Calculated properties

When Cs2KNpO4 (space group P2/m) is calculated with r²SCAN, the electron mass (along a) is 1.0 m_e, the electron mass (along b) is 1.7 m_e and the electron mass (normal to the ab plane) is 11 m_e.
We ran r²SCAN on Gd2W2O9 (space group Cmcm) and found that its electron mass (along c) is 0.48 m_e.
We ran r²SCAN on rubidium hexafluorozirconate (space group P-3m1) and found that its electron mass (in the ab plane) is 13 m_e and its electron mass (along c) is 4.1 m_e.
When YCuS2 (space group P3m1) is calculated with r²SCAN, the electron mass (in the ab plane) is 0.65 m_e and the electron mass (along c) is 2.0 m_e.
When NaGaSn2Cl6 (space group R3) is calculated with r²SCAN+rVV10, the electron mass (in the ab plane) is 1.4 m_e and the electron mass (along c) is 1.8 m_e.
We ran r²SCAN+rVV10 on Cs2RbTl3Cl6 (space group C2/m) and found that its electron mass (at 27° from c) is 0.65 m_e and its electron mass (across that direction) is 0.48 m_e.
When Ba4GdSbO8 (space group Cmmm) is calculated with r²SCAN, the electron mass (along a) is 0.50 m_e, the electron mass (along c) is 0.51 m_e and the electron mass (along b) is 0.80 m_e.
We ran r²SCAN+rVV10 on Na2HfCl6 (space group R-3) and found that its electron mass (in the ab plane) is 3.7 m_e and its electron mass (along c) is 38 m_e.
We ran r²SCAN on K2Li2ZrO4 (space group C2/m) and found that its electron mass (along b) is 0.60 m_e, its electron mass (at 2° from c) is 1.2 m_e and its electron mass (at 2° from the normal to the bc plane) is 16 m_e.
When SrCdGeCl6 (space group P42nm) is calculated with r²SCAN+rVV10, the electron mass (in the ab plane) is 0.57 m_e.
When Rb3K2CuAs2 (space group R-3m) is calculated with r²SCAN+rVV10, the electron mass (in the ab plane) is 0.25 m_e and the electron mass (along c) is 0.22 m_e.
When CH2N4 (space group P1) is calculated with r²SCAN+rVV10, the electron mass (at 18° from [111]) is 1.3 m_e, the electron mass (at 4° from [1−11]) is 2.1 m_e and the electron mass (at 22° from a) is 4.8 m_e.
We ran r²SCAN on LaAgW2O8 (space group P-1) and found that its electron mass (at 20° from [10−1]) is 1.2 m_e, its electron mass (at 14° from b) is 1.4 m_e and its electron mass (at 5° from [1−11]) is 5.0 m_e.
When CH4FrN3 (space group Pnma) is calculated with r²SCAN+rVV10, the electron mass (along b) is 0.45 m_e, the electron mass (along c) is 0.78 m_e and the electron mass (along a) is 1.3 m_e.
We ran r²SCAN on Sr2ScAlO5 (space group Cmc21) and found that its electron mass (along a) is 0.57 m_e, its electron mass (along c) is 0.78 m_e and its electron mass (along b) is 2.6 m_e.
When LiAsSeS (space group Pm) is calculated with r²SCAN, the electron mass (along b) is 0.063 m_e, the electron mass (at 11° from a) is 0.24 m_e and the electron mass (at 11° from the normal to the ab plane) is 0.87 m_e.
When Ra2Cu2PuS5 (space group C2/m) is calculated with r²SCAN+rVV10, the electron mass (at 2° from c) is 3.6 m_e, the electron mass (along b) is 5.7 m_e and the electron mass (at 2° from the normal to the bc plane) is 19 m_e.
When LiNbAs2O6 (space group C2) is calculated with r²SCAN, the electron mass (at 3° from a) is 2.2 m_e, the electron mass (along b) is 5.3 m_e and the electron mass (at 3° from the normal to the ab plane) is 13 m_e.
When NaHoGeO4 (space group Pnma) is calculated with r²SCAN, the electron mass (along a) is 0.42 m_e, the electron mass (along c) is 0.45 m_e and the electron mass (along b) is 0.46 m_e.
When MgMnV4O12 (space group P1) is calculated with r²SCAN+U, the electron mass (at 17° from the normal to the ab plane) is 3.6 m_e, the electron mass (at 17° from [1−10]) is 8.4 m_e and the electron mass (at 27° from [110]) is 16 m_e.
We ran r²SCAN on Cs2RbGaO3 (space group C2/m) and found that its electron mass (along [101]) is 0.35 m_e, its electron mass (along b) is 0.36 m_e and its electron mass (along [10−1]) is 0.45 m_e.
When Sr3CoSb2O9 (space group C2/m) is calculated with r²SCAN+U, the electron mass (along b) is 0.40 m_e, the electron mass (at 4° from c) is 0.42 m_e and the electron mass (at 4° from the normal to the bc plane) is 0.47 m_e.
We ran r²SCAN+rVV10 on C5H4CuNS (space group C2/c) and found that its electron mass (along b) is 8.6 m_e, its electron mass (at 9° from the normal to the bc plane) is 8.9 m_e and its electron mass (at 9° from c) is 16 m_e.
When C21H14O2Se (space group P1) is calculated with r²SCAN+rVV10, the electron mass (at 18° from [1−10]) is 7.8 m_e, the electron mass (at 4° from [110]) is 10 m_e and the electron mass (at 6° from the normal to the ab plane) is 25 m_e.